{"compound": "Li5Zn4Pb", "space_group": "I41/a, tetragonal", "method": "r2SCAN meta-GGA", "mass density [g/cm³]": 5.36, "energy above the lowest-energy combination of other phases [meV atom⁻¹]": 11, "atomization energy per atom [eV/atom]": 1.91, "DOS at E_F [per eV per atom]": 0.24}